According to r²SCAN, magnesium nickel antimonide (MgNiSb) in Pnma, No. 62 has an occupation n_3d per Ni atom of 9.0, a nickel 3d band centre (filled states only, Fermi level at zero) of -1.82 eV, an occupation n_5s per Sb atom of 1.7, an antimony 5s band centre (filled states only, Fermi level at zero) of -10.11 eV, an occupation n_5p per Sb atom of 4.3 and an antimony 5p band centre (filled states only, Fermi level at zero) of -3.64 eV. According to r²SCAN, TaW2Mo3 in P4/mmm has an occupation n_5d per Ta atom of 3.9, a tantalum 5d band centre (filled states only, Fermi level at zero) of -2.46 eV, an occupation n_5d per W atom of 4.8, a tungsten 5d band centre (filled states only, Fermi level at zero) of -2.93 eV, an occupation n_4d per Mo atom of 5.3 and a molybdenum 4d band centre (filled states only, Fermi level at zero) of -2.71 eV. At the r²SCAN+rVV10 level, C₁₂H₁₈O₄ in P1̄, No. 2 shows an occupation n_2p per C atom of 2.8, a centre of gravity of the occupied C 2p states with respect to the top of the valence band of -3.74 eV, an occupation n_1s per H atom of 0.7, a centre of gravity of the occupied H 1s states with respect to the top of the valence band of -4.28 eV, an occupation n_2p per O atom of 4.5 and a centre of gravity of the occupied O 2p states with respect to the top of the valence band of -3.37 eV. At the r²SCAN level, YMnIr intermetallic in Imma, No. 74 shows an occupation n_4d per Y atom of 2.2, an yttrium 4d band centre (filled states only, Fermi level at zero) of -2.48 eV, an occupation n_3d per Mn atom of 5.5, a manganese 3d band centre (filled states only, Fermi level at zero) of -3.17 eV, an occupation n_5d per Ir atom of 8.1 and an iridium 5d band centre (filled states only, Fermi level at zero) of -2.85 eV. According to r²SCAN, potassium zinc uranium nitride (KZnUN₃) in P2₁/m, No. 11 has an occupation n_3p per K atom of 6.0, a centre of gravity of the occupied K 3p states with respect to the top of the valence band of -13.73 eV, an occupation n_3d per Zn atom of 9.9, a centre of gravity of the occupied Zn 3d states with respect to the top of the valence band of -6.36 eV, an occupation n_6d per U atom of 2.0 and a centre of gravity of the occupied U 6d states with respect to the top of the valence band of -3.17 eV. According to r²SCAN, Nb₂Ir₂GaBi intermetallic in I4̄2d, No. 122 has an occupation n_4p per Ga atom of 2.4, a centre of gravity of the occupied Ga 4p states with respect to the top of the valence band of -2.41 eV, an occupation n_6s per Bi atom of 1.6, a centre of gravity of the occupied Bi 6s states with respect to the top of the valence band of -11.83 eV, an occupation n_6p per Bi atom of 3.4 and a centre of gravity of the occupied Bi 6p states with respect to the top of the valence band of -3.70 eV. At the r²SCAN level, strontium palladium phosphide (Sr₂Pd₈P) in Amm2, No. 38 shows an occupation n_4d per Pd atom of 9.4, a palladium 4d band centre (filled states only, Fermi level at zero) of -2.67 eV, an occupation n_3p per P atom of 3.6 and a phosphorus 3p band centre (filled states only, Fermi level at zero) of -4.61 eV. According to r²SCAN, TmNiAl₄ intermetallic in Cmcm, No. 63 has an occupation n_5d per Tm atom of 2.4, a thulium 5d band centre (filled states only, Fermi level at zero) of -2.66 eV, an occupation n_3d per Ni atom of 8.9, a nickel 3d band centre (filled states only, Fermi level at zero) of -2.65 eV, an occupation n_3p per Al atom of 2.2 and an aluminum 3p band centre (filled states only, Fermi level at zero) of -3.64 eV. At the r²SCAN level, CrFe₂Ni intermetallic in I4/mmm, No. 139 shows an occupation n_3d per Cr atom of 5.1, a chromium 3d band centre (filled states only, Fermi level at zero) of -2.60 eV, an occupation n_3d per Fe atom of 6.7, an iron 3d band centre (filled states only, Fermi level at zero) of -2.97 eV, an occupation n_3d per Ni atom of 8.8 and a nickel 3d band centre (filled states only, Fermi level at zero) of -2.23 eV. According to r²SCAN, Mg₆CuAu₅ intermetallic in Cmmm, No. 65 has an occupation n_3d per Cu atom of 9.9, a copper 3d band centre (filled states only, Fermi level at zero) of -2.97 eV, an occupation n_5d per Au atom of 9.8 and a gold 5d band centre (filled states only, Fermi level at zero) of -5.14 eV. According to r²SCAN, YbCO₃ in Pmmn, No. 59 has an occupation n_2p per O atom of 4.3 and a centre of gravity of the occupied O 2p states with respect to the top of the valence band of -7.29 eV. At the r²SCAN+rVV10 level, cesium hexabromoniobate(V) in C2/c, No. 15 shows an occupation n_5p per Cs atom of 6.0, a centre of gravity of the occupied Cs 5p states with respect to the top of the valence band of -6.60 eV, an occupation n_4d per Nb atom of 3.6, an occupation n_4p per Br atom of 5.3 and a centre of gravity of the occupied Br 4p states with respect to the top of the valence band of -1.55 eV. According to r²SCAN, Ba₂MgAu₃Sn₄ intermetallic in P4̄m2, No. 115 has an occupation n_5p per Sn atom of 3.3 and a tin 5p band centre (filled states only, Fermi level at zero) of -2.52 eV. According to r²SCAN, Zr₂NbZn₆ intermetallic in P6/mmm, No. 191 has an occupation n_4d per Zr atom of 3.6, a zirconium 4d band centre (filled states only, Fermi level at zero) of -1.76 eV, an occupation n_4d per Nb atom of 4.9, a niobium 4d band centre (filled states only, Fermi level at zero) of -1.73 eV, an occupation n_3d per Zn atom of 9.9 and a zinc 3d band centre (filled states only, Fermi level at zero) of -7.21 eV. According to r²SCAN, VMn2Pd6 in Fmmm has an occupation n_3d per V atom of 3.7, a vanadium 3d band centre (filled states only, Fermi level at zero) of -1.88 eV, an occupation n_3d per Mn atom of 5.5, a manganese 3d band centre (filled states only, Fermi level at zero) of -3.13 eV, an occupation n_4d per Pd atom of 9.4 and a palladium 4d band centre (filled states only, Fermi level at zero) of -2.96 eV. At the r²SCAN+U level, rubidium copper mercury fluoride (Rb₃CuHg₂F₉) in C2/m, No. 12 shows an occupation n_4p per Rb atom of 6.0, a centre of gravity of the occupied Rb 4p states with respect to the top of the valence band of -8.89 eV, an occupation n_3d per Cu atom of 9.1, a centre of gravity of the occupied Cu 3d states with respect to the top of the valence band of -3.23 eV, an occupation n_5d per Hg atom of 9.9 and a centre of gravity of the occupied Hg 5d states with respect to the top of the valence band of -4.70 eV. According to r²SCAN, K2Bi(IO3)5 in Aem2 has an occupation n_3p per K atom of 6.0, a centre of gravity of the occupied K 3p states with respect to the top of the valence band of -11.35 eV, an occupation n_6s per Bi atom of 1.9, a centre of gravity of the occupied Bi 6s states with respect to the top of the valence band of -7.67 eV, an occupation n_6p per Bi atom of 1.2 and a centre of gravity of the occupied Bi 6p states with respect to the top of the valence band of -3.99 eV. According to r²SCAN+rVV10, Sc₃I₇Br in P3m1, No. 156 has an occupation n_3d per Sc atom of 1.7, a scandium 3d band centre (filled states only, Fermi level at zero) of -3.67 eV, an occupation n_5p per I atom of 5.3, an iodine 5p band centre (filled states only, Fermi level at zero) of -3.83 eV, an occupation n_4p per Br atom of 5.4 and a bromine 4p band centre (filled states only, Fermi level at zero) of -5.51 eV. According to r²SCAN, alumina in Pbca, No. 61 has an occupation n_3p per Al atom of 0.7, a centre of gravity of the occupied Al 3p states with respect to the top of the valence band of -3.81 eV, an occupation n_2p per O atom of 5.2 and a centre of gravity of the occupied O 2p states with respect to the top of the valence band of -2.60 eV. According to r²SCAN, Sr2FeIr2 in Immm has an occupation n_3d per Fe atom of 6.6, an iron 3d band centre (filled states only, Fermi level at zero) of -3.08 eV, an occupation n_5d per Ir atom of 8.4 and an iridium 5d band centre (filled states only, Fermi level at zero) of -2.51 eV. According to r²SCAN, La₂CuIn₇ intermetallic in P4mm, No. 99 has an occupation n_5d per La atom of 2.1, a lanthanum 5d band centre (filled states only, Fermi level at zero) of -2.21 eV, an occupation n_4f per La atom of 0.2, a lanthanum 4f band centre (filled states only, Fermi level at zero) of -1.22 eV, an occupation n_3d per Cu atom of 9.7 and a copper 3d band centre (filled states only, Fermi level at zero) of -3.43 eV. According to r²SCAN+rVV10, C₈H₁₄CuO₁₂ in P2₁, No. 4 has an occupation n_3d per Cu atom of 9.2, a centre of gravity of the occupied Cu 3d states with respect to the top of the valence band of -1.78 eV, an occupation n_1s per H atom of 0.5, a centre of gravity of the occupied H 1s states with respect to the top of the valence band of -6.21 eV, an occupation n_2p per C atom of 2.2 and a centre of gravity of the occupied C 2p states with respect to the top of the valence band of -5.61 eV. At the r²SCAN+rVV10 level, Ba₆As₃S in P2₁/c, No. 14 shows an occupation n_3p per S atom of 5.5 and a sulfur 3p band centre (filled states only, Fermi level at zero) of -3.82 eV. According to r²SCAN, molybdenum nitride (Mo₄N₃) in Imm2, No. 44 has an occupation n_4d per Mo atom of 4.7, a molybdenum 4d band centre (filled states only, Fermi level at zero) of -3.64 eV, an occupation n_2p per N atom of 4.0 and a nitrogen 2p band centre (filled states only, Fermi level at zero) of -6.12 eV. At the r²SCAN+rVV10 level, potassium mercury oxide (K₆HgO₂) in P3̄1m, No. 162 shows an occupation n_3p per K atom of 5.9, a potassium 3p band centre (filled states only, Fermi level at zero) of -14.72 eV, an occupation n_5d per Hg atom of 10, a mercury 5d band centre (filled states only, Fermi level at zero) of -7.78 eV, an occupation n_2p per O atom of 5.4 and an oxygen 2p band centre (filled states only, Fermi level at zero) of -1.51 eV. At the r²SCAN level, Zr₆MnBi₂ intermetallic in P6̄2m, No. 189 shows an occupation n_6p per Bi atom of 3.6 and a bismuth 6p band centre (filled states only, Fermi level at zero) of -3.49 eV. According to r²SCAN+rVV10, Ag₂CsSbSe₄ in I222, No. 23 has an occupation n_5p per Sb atom of 2.6, an occupation n_4p per Se atom of 4.7 and a centre of gravity of the occupied Se 4p states with respect to the top of the valence band of -2.69 eV. At the r²SCAN+rVV10 level, Ag₄Br₂Cl₅ in P1̄, No. 2 shows an occupation n_4d per Ag atom of 9.7, a silver 4d band centre (filled states only, Fermi level at zero) of -2.97 eV, an occupation n_4p per Br atom of 5.3, a bromine 4p band centre (filled states only, Fermi level at zero) of -2.49 eV, an occupation n_3p per Cl atom of 5.5 and a chlorine 3p band centre (filled states only, Fermi level at zero) of -2.74 eV. At the r²SCAN level, ErCoIn₅ intermetallic in P4/mmm, No. 123 shows an occupation n_5p per In atom of 2.0 and an indium 5p band centre (filled states only, Fermi level at zero) of -3.49 eV. At the r²SCAN level, scandium osmium telluride (Sc₆OsTe₂) in P6̄2m, No. 189 shows an occupation n_3d per Sc atom of 1.9, a scandium 3d band centre (filled states only, Fermi level at zero) of -1.77 eV, an occupation n_5d per Os atom of 7.2, an osmium 5d band centre (filled states only, Fermi level at zero) of -2.61 eV, an occupation n_5s per Te atom of 1.7 and a tellurium 5s band centre (filled states only, Fermi level at zero) of -12.87 eV. At the r²SCAN level, vanadium nickel silicide (V₂NiSi) in P4/mmm, No. 123 shows an occupation n_3d per V atom of 4.0, a vanadium 3d band centre (filled states only, Fermi level at zero) of -1.90 eV, an occupation n_3d per Ni atom of 8.8, a nickel 3d band centre (filled states only, Fermi level at zero) of -2.28 eV, an occupation n_3p per Si atom of 3.2 and a silicon 3p band centre (filled states only, Fermi level at zero) of -4.08 eV. At the r²SCAN+U+rVV10 level, (NH₄)₂Mn(H₂P₂O₇)₂·2H₂O in P1̄, No. 2 shows an occupation n_3p per P atom of 1.1, a centre of gravity of the occupied P 3p states with respect to the top of the valence band of -6.88 eV, an occupation n_2p per O atom of 5.0 and a centre of gravity of the occupied O 2p states with respect to the top of the valence band of -4.65 eV.